According to r2SCAN with spin–orbit coupling, CrNiRhPt (space group Pmmm) has a Cr orbital moment for magnetization along the b axis of 0.039 μ_B, a Pt orbital moment for magnetization along the b axis of 0.087 μ_B and an orbital moment μL of Cr for spins parallel to the c axis of 0.024 μ_B.
At the r2SCAN with spin–orbit coupling level, Zr2CrAl3 (space group P63/mmc) shows an orbital moment μL of Cr for spins parallel to the c axis of -0.029 μ_B.
At the r2SCAN with spin–orbit coupling level, Fe3Ge (space group Pm-3n) shows an orbital magnetic moment of iron with spins along the a axis of 0.058 μ_B and an orbital magnetic moment of germanium with spins along the a axis of 0.004 μ_B.
According to r2SCAN with spin–orbit coupling, PdCo2Zr (space group P4/mmm) has an orbital moment μL of Co for spins parallel to the c axis of 0.068 μ_B, an orbital moment μL of Pd for spins parallel to the c axis of 0.002 μ_B, an orbital magnetic moment of cobalt with spins along the a axis of 0.056 μ_B and an orbital magnetic moment of palladium with spins along the a axis of 0.005 μ_B.
According to r2SCAN with spin–orbit coupling, AgNi4S8 (space group F-43m) has an orbital magnetic moment of nickel with spins along the a axis of 0.007 μ_B.
At the r2SCAN with spin–orbit coupling level, FeLaO4 (space group I41/amd) shows an orbital moment μL of O for spins parallel to the c axis of 0.000 μ_B and an orbital magnetic moment of oxygen with spins along the a axis of 0.004 μ_B.
According to r2SCAN with spin–orbit coupling, Ac3Al2CrO9 (space group P-3m1) has an orbital magnetic moment of chromium with spins along the a axis of -0.022 μ_B.
According to r2SCAN with spin–orbit coupling, Hf6CrGa2 (space group P-62m) has an orbital moment μL of Cr with magnetisation parallel to [210] of -0.090 μ_B and a Cr orbital moment for magnetization along the b axis of -0.091 μ_B.
At the r2SCAN with spin–orbit coupling level, LaCoNi4 (space group Cmmm) shows an orbital magnetic moment of lanthanum with spins along the a axis of -0.005 μ_B, an orbital magnetic moment of cobalt with spins along the a axis of 0.072 μ_B, an orbital moment μL of La for spins parallel to the c axis of -0.005 μ_B and an orbital moment μL of Co for spins parallel to the c axis of 0.093 μ_B.
According to r2SCAN with spin–orbit coupling, IrMoV2 (space group P4/mmm) has an orbital moment μL of V for spins parallel to the c axis of 0.004 μ_B, an orbital magnetic moment of vanadium with spins along the a axis of 0.005 μ_B and an orbital magnetic moment of molybdenum with spins along the a axis of -0.002 μ_B.
According to r2SCAN with spin–orbit coupling, GaMnCu2Te4 (space group I-42m) has an orbital moment μL of Cu for spins parallel to the c axis of -0.001 μ_B and an orbital magnetic moment of copper with spins along the a axis of -0.007 μ_B.
According to r2SCAN with spin–orbit coupling, CoIr2Te6 (space group C2/m) has a Co orbital moment for magnetization along the b axis of 0.059 μ_B and an Ir orbital moment for magnetization along the b axis of 0.006 μ_B.
At the r2SCAN with spin–orbit coupling level, RhNiSr2 (space group Amm2) shows an orbital magnetic moment of nickel with spins along the a axis of 0.032 μ_B and a Ni orbital moment for magnetization along the b axis of 0.030 μ_B.
According to r2SCAN with spin–orbit coupling, CrAsS (space group P213) has an orbital magnetic moment of chromium with spins along the a axis of -0.017 μ_B.
At the r2SCAN with spin–orbit coupling level, PtRh4Ni4 (space group I4/mmm) shows an orbital moment μL of Ni for spins parallel to the c axis of 0.055 μ_B.
According to r2SCAN with spin–orbit coupling, V2Ti3O9 (space group C2/c) has a V orbital moment for magnetization along the b axis of -0.021 μ_B.
At the r2SCAN with spin–orbit coupling level, Ni2Co3Fe3 (space group Immm) shows a Ni orbital moment for magnetization along the b axis of 0.042 μ_B and an orbital moment μL of Ni for spins parallel to the c axis of 0.041 μ_B.
At the r2SCAN with spin–orbit coupling level, IrMnGe (space group Pnma) shows an orbital moment μL of Ir for spins parallel to the c axis of 0.020 μ_B and an orbital magnetic moment of germanium with spins along the a axis of 0.004 μ_B.
At the r2SCAN with spin–orbit coupling level, L12-ordered Ni3Co shows an orbital magnetic moment of cobalt with spins along the a axis of 0.095 μ_B and an orbital magnetic moment of nickel with spins along the a axis of 0.048 μ_B.
According to r2SCAN with spin–orbit coupling, InVSe3 (space group P21/m) has an orbital moment μL of V for spins parallel to [0.43 0 1] of -0.020 μ_B and a V orbital moment for magnetization along the b axis of -0.027 μ_B.
According to r2SCAN with spin–orbit coupling, AgCdF6 (space group P-1) has an orbital moment μL of Ag for spins parallel to [−0.64 1 −0.63] of 0.005 μ_B and an orbital moment μL of Ag for spins parallel to [1 −0.14 −0.83] of 0.071 μ_B.
According to r2SCAN with spin–orbit coupling, RhFeSe2 (space group P-4m2) has an orbital magnetic moment of selenium with spins along the a axis of 0.001 μ_B and an orbital moment μL of Se for spins parallel to the c axis of 0.003 μ_B.
According to r2SCAN with spin–orbit coupling, Cd2CuF8 (space group C2/m) has an orbital moment μL of Cu for spins parallel to [0.53 0 1] of 0.026 μ_B and a Cu orbital moment for magnetization along the b axis of 0.025 μ_B.
According to r2SCAN with spin–orbit coupling, Al3FeLa3Ge2 (space group P-62m) has an orbital magnetic moment of lanthanum with spins along the a axis of -0.001 μ_B.
According to r2SCAN with spin–orbit coupling, Ni10NbY (space group Pmmm) has an orbital moment μL of Nb for spins parallel to the c axis of -0.002 μ_B and an orbital magnetic moment of niobium with spins along the a axis of -0.003 μ_B.
According to r2SCAN with spin–orbit coupling, Ni2PdGa (space group P4/mmm) has an orbital moment μL of Ni for spins parallel to the c axis of 0.031 μ_B, an orbital moment μL of Pd for spins parallel to the c axis of 0.004 μ_B and an orbital magnetic moment of nickel with spins along the a axis of 0.032 μ_B.
At the r2SCAN with spin–orbit coupling level, Cr2NaK3Cl9 (space group P-3m1) shows an orbital moment μL of Cr for spins parallel to [1 0.50 −0.55] of -0.025 μ_B and an orbital moment μL of Cr for spins parallel to [1 0.50 0.90] of -0.018 μ_B.
At the r2SCAN with spin–orbit coupling level, Mn2Ni4GaAl (space group P4/mmm) shows an orbital moment μL of Ni for spins parallel to the c axis of 0.036 μ_B and an orbital magnetic moment of nickel with spins along the a axis of 0.026 μ_B.
At the r2SCAN with spin–orbit coupling level, Pt3CoLa2As4 (space group P-4m2) shows an orbital moment μL of Co for spins parallel to the c axis of 0.052 μ_B.
At the r2SCAN with spin–orbit coupling level, CrCuCaS3 (space group P21/m) shows a Cr orbital moment for magnetization along the b axis of -0.022 μ_B.
At the r2SCAN with spin–orbit coupling level, BaLa2CuO5 (space group I4cm) shows an orbital moment μL of Cu for spins parallel to the c axis of 0.051 μ_B and an orbital magnetic moment of copper with spins along the a axis of 0.062 μ_B.
At the r2SCAN with spin–orbit coupling level, Al2Ir2Co2MnZr (space group P-4m2) shows an orbital moment μL of Zr for spins parallel to the c axis of 0.000 μ_B.